Calculated properties

Formula	Symmetry	Functional	Result
rhombohedral Ba2SrCu3As3	R32, No. 155	GGA-PBEsol	unit cell volume (hexagonal axes, Z = 6) 1259 Å³
monoclinic Ga2In2P3As	Cc, No. 9	r²SCAN	unit cell volume 753.6 Å³; number of formula units Z 4
orthorhombic perovskite BaPbO3	-	PET-OMat-S (machine-learned potential)	unit cell volume 329.9 Å³; number of formula units Z 4
Cl	I4/mmm	LDA	unit cell volume (2 atoms) 40.78 Å³; volume per atom 20.39 Å³
fluorite-type CoSi2	Fm-3m	GGA-PBEsol	unit cell volume (12 atoms) 149.9 Å³; volume per atom 12.49 Å³
Ta4Co7Ag	C2/m	revPBE	unit cell volume (Z = 2) 325.6 Å³
orthorhombic Y5Co5In	Cmcm, No. 63	r²SCAN	unit cell volume (Z = 4) 904.2 Å³
monoclinic Nb5W5Mo2	C2/m, No. 12	r²SCAN	unit cell volume 398.4 Å³; number of formula units Z 2